Calculated properties

formula & symmetry & system & theory & electron work function [eV] \\
\hline
Sr2Pt3In4 & P-62m & (11-20) surface, ending in half a plane of In over Sr2In & r²SCAN & 3.50 \\
LaPd2Ge2 (lanthanum palladium germanide) & #139 & (101) slab, outermost layer Pd, subsurface Ge & r²SCAN & 4.80 \\
Sc3Ru2NiSn3 & - & (10-10) film, about 13 Å thick (on the ordered crystal's own axes) & LDA & 4.17 \\
HfPdAu2 & Pmmn & (001) surface, 20.0 Å film & r²SCAN & 4.56 \\
intermetallic TiPdAl & #194 & (10-11) slab, outermost layer Al, subsurface Ti & r²SCAN & 4.03 \\
MgSc2O (magnesium scandium oxide) & #160 & (11-20) slab, 4.8 Å film & HSE06 & 3.22 \\
NdNi2Sb2 (neodymium nickel antimonide) & #139 & (105) slab, no spin & r²SCAN & 3.55 \\
intermetallic Ta3Mo2 & #139 & (110) slab, 6.8 Å film & r²SCAN & 4.72 \\
Ti2GeN & #166 & (11-20) slab, 6.0 Å film & r²SCAN+SOC & 3.70 \\
TaNbS (tantalum niobium sulfide) & #129 & (001) slab & vdW-DF3-opt2 & 4.30 \\
intermetallic Zr6PdBi2 & #189 & (0001) slab, outermost layer Zr3Pd, subsurface Zr3Bi2 & r²SCAN & 3.45 \\
cubic double perovskite Ba2MgReO6 & - & (100) slab, outermost layer a half-occupied layer of Ba, subsurface O & r²SCAN & 1.36 \\
intermetallic Pd2AuPb & #123 & (101) slab & r²SCAN & 4.38 \\
Nb2WSi2 (niobium tungsten silicide) & #127 & (101) slab, 9.3 Å film & HSE06 & 3.96 \\
Fe8Co2Si (iron cobalt silicide) & #12 & (310) slab & r²SCAN & 4.01 \\
intermetallic MgScRhZn & #216 & (110) slab, 6.8 Å film & LDA & 3.48 \\